- trigonal Ag₂CdSTe [P3m1, trigonal]: GGA-PBEsol C11 72.60 GPa, C12 69.54 GPa, C13 46.97 GPa, C33 78.45 GPa, C44 5.68 GPa
- tetragonal SrO [P4₂/mnm, tetragonal]: GGA-PBEsol (remark: doubtful: the cell is unstable against strain in DFT) C11 50.17 GPa, C12 56.08 GPa, C13 63.60 GPa, C33 106.1 GPa, C44 19.37 GPa
- tetragonal Mo₆InSi [P4/mmm, tetragonal], same cell size and shape as Mo₆AlSi: PET-OMAD-S (machine-learned potential) C11 275.2 GPa, C12 281.6 GPa, C13 249.4 GPa, C33 288.8 GPa, C44 89.04 GPa
- inverse spinel NiFe₂O₄ [Imma, orthorhombic]: PBE+U (remark: in the model cell's axes, which needn't be the real crystal's) C11 278 GPa, C12 110 GPa, C13 131 GPa, C33 242 GPa, C44 77.8 GPa, C66 54.8 GPa
- cubic MgInBi [F4̄3m, cubic]: PET-OMat-S (machine-learned potential) C11 62.75 GPa, C12 23.02 GPa, C44 -1.80 GPa
- cubic LiZrRuSb [F4̄3m, cubic]: SevenNet-0+D3(BJ) (machine-learned potential) C11 123.1 GPa, C12 137.8 GPa, C44 42.64 GPa